First-principles data

GGA-PBEsol run on monoclinic C₃N₃Nb₅Ta (Cm) finished: unit cell volume (24 atoms) = 258.6 Å³
PET-MAD-S 1.6 (machine-learned potential) run on orthorhombic GeNb₃ (Cmcm) finished: cell volume = 274.2 Å³, number of formula units Z = 4, volume per atom = 17.14 Å³
PET-OMAD-S (machine-learned potential) run on tetragonal AgCl₂K (P4/mmm) finished: cell volume = 98.21 Å³, number of atoms in the cell = 4
r²SCAN run on hexagonal Al₃In₂SnSr₅ (P-6m2) finished: unit-cell volume (11 atoms) = 329.7 Å³
PET-OMAD-S+D3(BJ) (machine-learned potential) run on rock-salt GaN (Fm-3m) finished: unit-cell volume = 73.88 Å³, number of atoms in the cell = 8
r²SCAN run on Yb2Ti2O7 (Fd-3m) finished: unit cell volume (Z = 8) = 995.7 Å³
PET-OMat-S (machine-learned potential) run on tetragonal HfMn₂Nb (P4/mmm) finished: conventional cell volume = 60.31 Å³, number of atoms in the cell = 4
GGA-PBE run on rhombohedral BaCO₃ (R3m) finished: volume of the conventional unit cell (hexagonal axes, 15 atoms) = 235.0 Å³
PET-MAD-S 1.6 (machine-learned potential) run on rhombohedral HgPb₃Se₂Te₂ (R3m) finished: conventional cell volume (hexagonal axes) = 738.4 Å³, number of atoms in the cell = 24
PET-OMAD-S (machine-learned potential) run on Cd8S7Se (P3m1) finished: unit cell volume = 402.3 Å³, number of atoms in the cell = 16
HSE06+D3 run on triclinic GaInSeTe (P1) finished: cell volume (4 atoms) = 122.1 Å³
r2SCAN+rVV10 run on trigonal S₇Sn₃TeZr (P3m1) finished: conventional cell volume = 290.2 Å³, number of atoms in the cell = 12
rev-vdW-DF2 run on rhombohedral S₂Sb₂Te (R-3m) finished: volume of the conventional unit cell (hexagonal axes, Z = 3) = 403.2 Å³, volume per atom = 26.88 Å³
SevenNet-l3i5+D3(BJ) (machine-learned potential) run on orthorhombic O₄SiZr (Cmmm) finished: cell volume V = 126.1 Å³, number of formula units Z = 2
MACE-MPA-0+D3(BJ) (machine-learned potential) run on tetragonal AuH₄NS₄W (I-4) finished: unit-cell volume = 356.9 Å³, number of formula units Z = 2
GGA-PBEsol run on rhombohedral AlGaO₃ (R3c) finished: cell volume V (hexagonal axes) = 273.1 Å³, number of formula units Z = 6